RbNa₂Al₄Ti₆N₁₃ [P3m1]; r2SCAN+rVV10; energy of formation -1.5 eV/atom
Ca₃AlN₃ [P2₁/c], N antisite on the Al site; r2SCAN with HSE06 band edges; unpaired electrons (charge +2) 0.00; unpaired electrons (charge 0) 0.00; unpaired electrons (charge -1) 1; unpaired electrons (charge -2) 2; unpaired electrons (charge -3) 1; unpaired electrons (charge -4) 0.00
CdMoTeO₆ [P4̄2₁m]; r2SCAN and r2SCAN+rVV10 (remark: signs depend on the cell's orientation); Pockels coefficient (r41) -4.75 pm/V; Pockels coefficient (r63) -2.09 pm/V
CsRbPdSe₂ [Imm2]; HSE; calculated band gap 1.8 eV
MgHg₂CdTe₄ [I4̄2m]; r2SCAN+rVV10; percent change of axes for 1 percent of volume (a) 0.33; percent change of axes for 1 percent of volume (c) 0.35
kotulskite (PdTe) [P63/mmc], -1.2% uniaxial strain along [1-100]; PBEsol+DMFT; largest lasting moment of a d shell in the paramagnet 0.024 μB; largest instantaneous moment of a d shell 0.747 μB; mass enhancement of the quasiparticles 1.031
Ba₂PtZrO₆ [Fm3̄m], O self-interstitial; r2SCAN with HSE06 band edges (remark: further charges may be stable); zero phonon line (hole capture at charge -1) 2.46 eV; relaxation energy (hole capture at charge -1) 1.70 eV; emission peak if radiative (hole capture at charge -1) 0.77 eV; emission width at 300 K (hole capture at charge -1) 0.73 eV
Hf₃Ir₂Ga₃ [P6̄2m]; r²SCAN; plasma frequency 3.65 eV; rms Fermi velocity 5.14 ×10⁵ m/s; resistivity times mean free path 20.7 ×10⁻¹⁶ Ω m²; lowest plasma frequency 2.86 eV; highest plasma frequency 4.86 eV; resistivity times mean free path along best axis 13.2 ×10⁻¹⁶ Ω m²
Co₃PtN [Pm3̄m]; MACE-MPA-0 (machine-learned potential); longitudinal speed of sound in a polycrystal 5.652 km/s; transverse speed of sound in a polycrystal 2.975 km/s; elastic Debye temperature 450.3 K
BiGaTeO₆ [P312], Sn substituting for Bi; r2SCAN with HSE06 band edges (remark: further charges may be stable); zero phonon line (hole capture at charge -1) 1.97 eV; relaxation energy (hole capture at charge -1) 0.77 eV; mean phonon energy (hole capture at charge -1) 63 meV; lower bound on the Huang Rhys factor (hole capture at charge -1) 12.2; classical barrier to nonradiative capture (hole capture at charge -1) 0.47 eV; emission peak if radiative (hole capture at charge -1) 1.21 eV
4H-SiC [P63mc], B on Si's site next to a vacancy of C; HSE (remark: shallow levels aren't counted); highest stable charge 1 e; lowest stable charge -1 e
ordered Mg₀.₅Cd₀.₅Se (011̄8) surface [R3m], top layer MgCdSe₂, then MgCdSe₂, from the bulk band edges; r2SCAN+rVV10; surface ionization energy 6.2 eV
thiospinel FeSc₂S₄; r2SCAN+U and PBEsol+U; strongest infrared line 232 cm-1; strongest infrared line's intensity 3116 km/mol; total infrared intensity 4772 km/mol; highest polar longitudinal frequency 388 cm-1
BaPdPb2Sn [I4mm]; r²SCAN; states at Fermi level with spin-orbit coupling 0.35 per eV per atom
Ba₂Pd₆CuSb [C2/m]; r²SCAN; unscreened plasma energy of free electrons 2.57 eV; least unscreened plasma energy over polarisations 2.14 eV; sunlight absorbed by an opaque piece 47 %; daylight through a 10 nm film 25 %; width of hyperbolic range 0.00 eV; mean interband ε2 from 800 to 2500 nm 25
cubic KAlO₂; HSE; calculated least direct gap 4.56 eV